MoNi14Al (space group P4/mmm, No. 123) was studied in r2SCAN, where its mean Bader basin volume (Mo) equals 12.6 Å³, its mean Bader basin volume (Ni) equals 11.2 Å³ and its mean Bader basin volume (Al) equals 4.9 Å³.
Li5PS4Cl2 (space group Amm2) was studied in r2SCAN, where its mean Bader basin volume (Li) equals 3.7 Å³, its mean Bader basin volume (P) equals 10.4 Å³, its mean Bader basin volume (S) equals 32.2 Å³ and its mean Bader basin volume (Cl) equals 32.4 Å³.
Within r2SCAN, IrPS (space group P2_1/c, No. 14) is found to have a mean Bader basin volume (Ir) of 16.6 Å³, a mean Bader basin volume (P) of 13.7 Å³ and a mean Bader basin volume (S) of 16.7 Å³.
Cr4Zr3NbF24 (space group Pm, No. 6) was studied in r2SCAN+U, where its mean Bader basin volume (Cr) equals 10.5 Å³, its mean Bader basin volume (Zr) equals 9.9 Å³, its mean Bader basin volume (Nb) equals 10.7 Å³ and its mean Bader basin volume (F) equals 16.7 Å³.
Within r2SCAN+rVV10, CaYCuTeSe2 (space group Cmcm) is found to have a mean Bader basin volume (Ca) of 14.6 Å³, a mean Bader basin volume (Y) of 15.2 Å³, a mean Bader basin volume (Cu) of 14.9 Å³, a mean Bader basin volume (Te) of 38.6 Å³ and a mean Bader basin volume (Se) of 34.0 Å³.
VMo2Cr6 (space group C2/m, No. 12) was studied in r2SCAN, where its mean Bader basin volume (V) equals 11.1 Å³, its mean Bader basin volume (Mo) equals 17.3 Å³ and its mean Bader basin volume (Cr) equals 12.7 Å³.
Within r2SCAN+rVV10, BaGeS2 (space group P2_1/c, No. 14) is found to have a mean Bader basin volume (Ba) of 26.5 Å³, a mean Bader basin volume (Ge) of 21.9 Å³ and a mean Bader basin volume (S) of 29.4 Å³.
PtCu2AuZn4 (space group Pmm2) was studied in r2SCAN, where its mean Bader basin volume (Pt) equals 19.8 Å³, its mean Bader basin volume (Cu) equals 12.1 Å³, its mean Bader basin volume (Au) equals 19.8 Å³ and its mean Bader basin volume (Zn) equals 11.6 Å³.
Within r2SCAN+rVV10, C16H17IO3 (space group P-1, No. 2) is found to have a mean Bader basin volume (C) of 9.1 Å³, a mean Bader basin volume (H) of 6.6 Å³, a mean Bader basin volume (O) of 15.5 Å³ and a mean Bader basin volume (I) of 45.8 Å³.
PrZr3F15 (space group R3m) was studied in r2SCAN, where its mean Bader basin volume (Pr) equals 15.2 Å³, its mean Bader basin volume (Zr) equals 9.7 Å³ and its mean Bader basin volume (F) equals 14.7 Å³.
Within r2SCAN+U, Ag2NiMnO4 (space group P2/m, No. 10) is found to have a mean Bader basin volume (Ag) of 17.6 Å³, a mean Bader basin volume (Ni) of 8.6 Å³, a mean Bader basin volume (Mn) of 6.8 Å³ and a mean Bader basin volume (O) of 10.9 Å³.
La3Ga3Al2 (space group Cmcm, No. 63) was studied in r2SCAN, where its mean Bader basin volume (La) equals 25.6 Å³, its mean Bader basin volume (Ga) equals 28.8 Å³ and its mean Bader basin volume (Al) equals 16.8 Å³.
KSrCoBr5 (space group C2/c, No. 15) was studied in r2SCAN+U+rVV10, where its mean Bader basin volume (K) equals 23.7 Å³, its mean Bader basin volume (Sr) equals 19.5 Å³, its mean Bader basin volume (Co) equals 14.2 Å³ and its mean Bader basin volume (Br) equals 43.9 Å³.
CaSiN2 (space group P21/c) was studied in r2SCAN, where its mean Bader basin volume (Ca) equals 12.4 Å³, its mean Bader basin volume (Si) equals 3.2 Å³ and its mean Bader basin volume (N) equals 17.3 Å³.
KFe3(HPO4)2(H2PO4)F2 (space group C2/c, No. 15) was studied in r2SCAN+U, where its mean Bader basin volume (K) equals 20.3 Å³, its mean Bader basin volume (Fe) equals 9.9 Å³, its mean Bader basin volume (H) equals 1.4 Å³, its mean Bader basin volume (P) equals 2.8 Å³, its mean Bader basin volume (O) equals 15.9 Å³ and its mean Bader basin volume (F) equals 12.9 Å³.
AgSe6I2 (space group P-1, No. 2) was studied in r2SCAN+rVV10, where its mean Bader basin volume (Ag) equals 19.2 Å³, its mean Bader basin volume (Se) equals 26.7 Å³ and its mean Bader basin volume (I) equals 39.9 Å³.
La6CoNiAg2 (space group R-3, No. 148) was studied in r2SCAN, where its mean Bader basin volume (La) equals 28.2 Å³, its mean Bader basin volume (Co) equals 22.9 Å³, its mean Bader basin volume (Ni) equals 24.3 Å³ and its mean Bader basin volume (Ag) equals 40.5 Å³.
U2Ni12P7 (space group P-6, No. 174) was studied in r2SCAN, where its mean Bader basin volume (U) equals 18.2 Å³, its mean Bader basin volume (Ni) equals 10.4 Å³ and its mean Bader basin volume (P) equals 14.0 Å³.
Ca3Mg4Sn4 (space group Immm, No. 71) was studied in r2SCAN, where its mean Bader basin volume (Ca) equals 16.1 Å³, its mean Bader basin volume (Mg) equals 8.1 Å³ and its mean Bader basin volume (Sn) equals 52.5 Å³.
Within r2SCAN+rVV10, ordered Rb0.25K0.75ZnCl3 (space group R32, No. 155) is found to have a mean Bader basin volume (Rb) of 30.2 Å³, a mean Bader basin volume (K) of 21.0 Å³, a mean Bader basin volume (Zn) of 16.0 Å³ and a mean Bader basin volume (Cl) of 37.8 Å³.
Within r2SCAN+rVV10, C18H10F2N2O4 (space group P-1, No. 2) is found to have a mean Bader basin volume (C) of 9.0 Å³, a mean Bader basin volume (H) of 5.3 Å³, a mean Bader basin volume (O) of 17.4 Å³, a mean Bader basin volume (N) of 13.3 Å³ and a mean Bader basin volume (F) of 15.2 Å³.
Bi(SeO3)Br (space group P2_12_12_1, No. 19) was studied in r2SCAN, where its mean Bader basin volume (Bi) equals 19.6 Å³, its mean Bader basin volume (Se) equals 16.1 Å³, its mean Bader basin volume (Br) equals 34.8 Å³ and its mean Bader basin volume (O) equals 15.3 Å³.
Within r2SCAN+rVV10, La8As3Se4S (space group R-3m) is found to have a mean Bader basin volume (La) of 23.2 Å³, a mean Bader basin volume (As) of 34.2 Å³, a mean Bader basin volume (Se) of 33.6 Å³ and a mean Bader basin volume (S) of 29.6 Å³.
Zr2AuGa (space group P4/mmm) was studied in r2SCAN, where its mean Bader basin volume (Zr) equals 15.7 Å³, its mean Bader basin volume (Au) equals 23.6 Å³ and its mean Bader basin volume (Ga) equals 20.9 Å³.
Within r2SCAN, ordered Sr0.5Ca0.5 (space group P4/mmm, No. 123) is found to have a mean Bader basin volume (Sr) of 35.4 Å³ and a mean Bader basin volume (Ca) of 63.9 Å³.
Within r2SCAN, Ca2TiPt4Si3 (space group P-4m2, No. 115) is found to have a mean Bader basin volume (Ca) of 12.8 Å³, a mean Bader basin volume (Ti) of 10.6 Å³, a mean Bader basin volume (Pt) of 24.8 Å³ and a mean Bader basin volume (Si) of 13.8 Å³.
Sc6HfZr2 (space group C2/m, No. 12) was studied in r2SCAN, where its mean Bader basin volume (Sc) equals 18.1 Å³, its mean Bader basin volume (Hf) equals 36.2 Å³ and its mean Bader basin volume (Zr) equals 32.7 Å³.
Within r2SCAN, Ba2(PO4)Br (space group P2_1/c, No. 14) is found to have a mean Bader basin volume (Ba) of 26.3 Å³, a mean Bader basin volume (P) of 2.8 Å³, a mean Bader basin volume (O) of 16.4 Å³ and a mean Bader basin volume (Br) of 46.5 Å³.
CaZr3N4 (space group P6_3/mmc, No. 194) was studied in r2SCAN, where its mean Bader basin volume (Ca) equals 11.9 Å³, its mean Bader basin volume (Zr) equals 11.3 Å³ and its mean Bader basin volume (N) equals 13.8 Å³.
Within r2SCAN, PdCu2Zn4 (space group I4/mmm) is found to have a mean Bader basin volume (Pd) of 17.9 Å³, a mean Bader basin volume (Cu) of 13.5 Å³ and a mean Bader basin volume (Zn) of 13.8 Å³.
Within r2SCAN, Ag2AuF8 (space group C2/m) is found to have a mean Bader basin volume (Ag) of 15.9 Å³, a mean Bader basin volume (Au) of 12.3 Å³ and a mean Bader basin volume (F) of 14.4 Å³.
A15 molybdenum was studied in r2SCAN, where its mean Bader basin volume (Mo) equals 15.9 Å³.